Boltzmann equation in the hybrid HSE06 predicts that Ho3OsO7 (C2221, orthorhombic) (remark: without scattering by spins) has a κ_lat anisotropy (most conductive over least conductive direction) at T = 300 K in HSE06 of 1.6, a lowest principal lattice thermal conductivity κ_lat at T = 300 K with the HSE06 hybrid functional of 1.99 W/m-K and an orientationally averaged κph at T = 300 K from the BTE with HSE06 force constants of 2.38 W/m-K.
r2SCAN with spin–orbit coupling predicts that CdC4O4·2H2O (P21/c, monoclinic) has a valence-band spin splitting Δv of 0.00 meV, a spin-splitting parameter α of the valence band of 0.00 eV Å, an energy separation of the spin-split conduction bands of 0.00 meV and a coefficient α of the linear-in-k spin splitting in the conduction band of 0.00 eV Å.
r2SCAN+rVV10 predicts that KLiThSe3 (Cmcm, orthorhombic) has an E_f of -1.79 eV atom⁻¹.
GGA-PBEsol predicts that Hf8Rh2AgAu (I4/mmm) (-3% biaxial strain in the (110) plane) has a lowest ω_opt(Γ) (< 0 if imaginary) of 60.57 cm^-1.